Calculated properties

| Formula | Symmetry | Method | Remark | Result |
|---|---|---|---|---|
| monoclinic CoF4 | P21/c | r2SCAN+U | the magnetic order is undecided | total spin moment 0.00 μB/formula unit |
| monoclinic PtVS4 | P2/m | LDA (VWN) | another spin order may be lower | magnetic moment 1.06 μB per formula unit |
| monoclinic InIrSr2O6 | C2/m | HSE | other calculations of this phase find no net moment | net moment 2.0 μB/formula unit |
| tetragonal InZn2LiTe4 | I-4 | HSE | - | total magnetic moment 0.00 μB per formula unit |
| hexagonal TlPt | P63/mmc | r²SCAN | - | magnetic moment 0.00 μB/formula unit |
| monoclinic Pt2Ra2SiP | P21 | r²SCAN | - | magnetic moment 0.00 μB per formula unit |
| CrS2 | P-3m1 | rVV10 | - | magnetic moment 2.06 μB/formula unit |
| monoclinic VInP2Cl2 | Pm | r2SCAN+rVV10 | another spin order may be lower | total spin moment 2.00 μB per formula unit |
| Ta6W5Ru | Immm | r2SCAN+rVV10 | - | total spin moment 0.00 μB per formula unit |
| orthorhombic MoNbHg2Se4 | Pmm2 | optB88-vdW | - | total spin moment 0.00 μB/formula unit |
| hexagonal Sr5O13As3 | P63/m | r²SCAN | - | total magnetic moment per formula unit 0.00 μB |
| tetragonal Re2RbCsO8 | I-4 | r²SCAN | - | magnetic moment 0.00 μB per formula unit |
| orthorhombic BaLiSb | Pnma | HSE06+D3 | - | magnetic moment per formula unit 0.00 μB |
| trigonal TaScC | P-3m1 | r²SCAN | - | magnetic moment 0.00 μB per formula unit |
| rhombohedral Cu5AgCo | R3m | r²SCAN | another spin order may be lower | net magnetic moment 1.90 μB/formula unit |
| PbSnMoO6 | P3 | r²SCAN | - | total magnetic moment per formula unit 0.00 μB |
| triclinic Bi2CoO6 | P1 | PBE+U | another spin order may be lower | magnetic moment 1.63 μB/formula unit |
| half-Heusler MgLiP | F-43m | HSEsol | - | net moment per formula unit 0.00 μB |
| tetragonal Au2Ba3 | P4/mbm | r²SCAN | - | magnetic moment 0.00 μB per formula unit |
| Fe3Ni4Al | I4/mmm | r²SCAN | - | net moment per formula unit 11.06 μB |
| CePdGa6 | P4/mmm | r²SCAN | - | magnetic moment 1.07 μB/formula unit |
| rhombohedral CrNb4Mg3C8 | R-3m | GGA-PBEsol | - | total magnetic moment per formula unit 0.00 μB |
| Ba2Sc2Pb2O | I4/mmm | LDA | - | magnetic moment per formula unit 0.00 μB |
| Mg3Zn3Ga8 | Immm | r²SCAN | - | total magnetic moment 0.00 μB per formula unit |